{"compound": "Y6TeSe5", "space_group": "C2/m", "method": "r²SCAN+rVV10", "C11 [GPa]": 126, "C12 [GPa]": 48.9, "C13 [GPa]": 65.9, "C22 [GPa]": 128, "C23 [GPa]": 66.3, "C33 [GPa]": 108}